Simulation summary

- TiGe2O6 in C2: DFT (PBE) unit cell volume 290.2 Å³, number of atoms in the cell 18